Simulation summary

When Y2PtAg (space group Fm-3m) is calculated with DFT-PBEsol, the conventional cell volume (Z = 4) is 344.9 Å³.
We ran DFT-r2SCAN on Rb8Ba6Lu6PdTe7O42 (space group R-3) and found that its conventional cell volume (hexagonal axes) is 2965 Å³, its number of formula units Z is 3 and its volume per atom is 14.12 Å³.